Calculated properties

PBEsol on HSE06 bands with spin–orbit coupling run on GeC [R-3m], uniaxial strain ∥ [0001]: -1.2% finished: average electron mobility perpendicular to the stress at 300 K = 353.5 cm² V⁻¹ s⁻¹